Q: What does PBEsol+DMFT give for the (100) face of VZrSb (I4/mmm, no. 139) (film 8.0 angstroms in thickness)?
A: The Sommerfeld coefficient is 5.619 mJ/(mol K²).

Task: estimate the PBEsol+DMFT result for the (001) face of CoIr2Ge4 (C2/m, no. 12) (film 11.1 angstroms in thickness) (remark: doubtful: the k-mesh, or the interpolation on it, may be too coarse).
Answer: Sommerfeld coefficient 10.920 mJ/(mol K²)

Task: estimate the PBEsol+DMFT result for In2Co2Ir2ZrHf (P-4m2, no. 115) (-2.4% (001) biaxial strain, out-of-plane dimension fixed).
Answer: Sommerfeld coefficient 39.984 mJ/(mol K²)

Task: estimate the PBEsol+DMFT result for NiCoMn2 (Cmmm, no. 65).
Answer: Sommerfeld coefficient 47.64 mJ/(mol K²)

Task: estimate the PBEsol+DMFT result for NiAl5 (I4/mcm).
Answer: Sommerfeld coefficient 2.868 mJ/(mol K²)

Task: estimate the PBEsol+DMFT result for Al5CoTi (P4/mmm, no. 123).
Answer: Sommerfeld coefficient 7.126 mJ/(mol K²)

Q: What does PBEsol+DMFT give for the (110) face of CoFeSb4 (P2/m, no. 10) (film 8.4 angstroms in thickness)?
A: The Sommerfeld coefficient is 17.118 mJ/(mol K²).

Task: estimate the PBEsol+DMFT result for NiRu2 (Cmcm, no. 63).
Answer: Sommerfeld coefficient 9.870 mJ/(mol K²)

Task: estimate the PBEsol+DMFT result for Ga4Co4RhIr3Hf4 (P-43m, no. 215).
Answer: Sommerfeld coefficient 76.18 mJ/(mol K²)

Q: What does PBEsol+DMFT give for Rh2LiGe (Immm, no. 71)?
A: The Sommerfeld coefficient is 2.688 mJ/(mol K²).

Q: What does PBEsol+DMFT give for MnTaGe (P-62m, no. 189)?
A: The Sommerfeld coefficient is 17.988 mJ/(mol K²).

Q: What does PBEsol+DMFT give for Pt4Ru5 (I4/mmm, no. 139) (uniaxial strain ε = +3% along [110])?
A: The Sommerfeld coefficient is 22.329 mJ/(mol K²).